BaCaIn2Sn2 (P-3m1) by r²SCAN -> CIELAB lightness L* 72, CIE 1976 a* coordinate -2, CIE 1976 b* coordinate -4, C*_ab 5
cubic InMgNi4 (#216) by r²SCAN -> CIELAB lightness L* 85, CIE 1976 a* coordinate -2, CIE 1976 b* coordinate 12, C*_ab 12
tetragonal Au4Ca2Ga3In (#115) by r²SCAN -> CIELAB lightness L* 87, CIE 1976 a* coordinate -4, CIE 1976 b* coordinate 6, C*_ab 7
cubic IrNiTaZn (#216) by r²SCAN -> CIELAB lightness L* 75, CIE 1976 a* coordinate 4, CIE 1976 b* coordinate -1, C*_ab 4
cubic Ag7Se (#225) by r²SCAN -> CIELAB lightness L* 87, CIE 1976 a* coordinate 5, CIE 1976 b* coordinate 9, C*_ab 10
rhombohedral BaHf4Se8 (#166) by r²SCAN+rVV10 -> CIELAB lightness L* 62, CIE 1976 a* coordinate -10, CIE 1976 b* coordinate -3, C*_ab 10
tetragonal Co2MnV (#123) by r²SCAN -> CIELAB lightness L* 83, CIE 1976 a* coordinate -1, CIE 1976 b* coordinate 0.00, C*_ab 1
hexagonal LaRh (#194) by r²SCAN -> CIELAB lightness L* 74, CIE 1976 a* coordinate -1, CIE 1976 b* coordinate -3, C*_ab 4
orthorhombic CrFe (#67) by r²SCAN -> CIELAB lightness L* 83, CIE 1976 a* coordinate 0.00, CIE 1976 b* coordinate 2, C*_ab 2
Pd4Ga3 (R-3) by r²SCAN -> CIELAB lightness L* 79, CIE 1976 a* coordinate 3, CIE 1976 b* coordinate 6, C*_ab 7
tetragonal Al4AuCu3La2 (#115) by r²SCAN -> CIELAB lightness L* 77, CIE 1976 a* coordinate -1, CIE 1976 b* coordinate 0.00, C*_ab 1
trigonal In2Pd3Zr (#164) by r²SCAN -> CIELAB lightness L* 73, CIE 1976 a* coordinate 5, CIE 1976 b* coordinate 4, C*_ab 6
tetragonal CFeMgSc2 (#123) by r²SCAN -> CIELAB lightness L* 73, CIE 1976 a* coordinate 4, CIE 1976 b* coordinate 0.00, C*_ab 4
tetragonal GaRuTi (#107) by r²SCAN -> CIELAB lightness L* 76, CIE 1976 a* coordinate 0.00, CIE 1976 b* coordinate -2, C*_ab 2
orthorhombic Al2Cu3La (#65) by r²SCAN -> CIELAB lightness L* 79, CIE 1976 a* coordinate 0.00, CIE 1976 b* coordinate -1, C*_ab 1
tetragonal AuCa2Ge4Ni3 (#115) by r²SCAN -> CIELAB lightness L* 79, CIE 1976 a* coordinate 2, CIE 1976 b* coordinate 11, C*_ab 11
cubic AuSn (#225) by r²SCAN -> CIELAB lightness L* 93, CIE 1976 a* coordinate -3, CIE 1976 b* coordinate -2, C*_ab 3
hexagonal Ca3In3Pd2 (#189) by r²SCAN -> CIELAB lightness L* 82, CIE 1976 a* coordinate 0.00, CIE 1976 b* coordinate 2, C*_ab 2
hexagonal InNbTe2 (#187) by r²SCAN+rVV10 -> CIELAB lightness L* 70, CIE 1976 a* coordinate 4, CIE 1976 b* coordinate 1, C*_ab 4
monoclinic Cu2La8Pd (#12) by r²SCAN -> CIELAB lightness L* 86, CIE 1976 a* coordinate -3, CIE 1976 b* coordinate 7, C*_ab 8
orthorhombic Ge4Ni5Sr2 (#69) by r²SCAN -> CIELAB lightness L* 74, CIE 1976 a* coordinate -1, CIE 1976 b* coordinate 6, C*_ab 6
Ag5PdTe6 (C2/m) by r²SCAN+rVV10 -> CIELAB lightness L* 84, CIE 1976 a* coordinate -5, CIE 1976 b* coordinate 40, C*_ab 41
SrPd2In (R-3m) by r²SCAN -> CIELAB lightness L* 77, CIE 1976 a* coordinate -4, CIE 1976 b* coordinate 5, C*_ab 6
monoclinic AsP2Sr (#12) by r²SCAN -> CIELAB lightness L* 67, CIE 1976 a* coordinate -2, CIE 1976 b* coordinate 0.00, C*_ab 2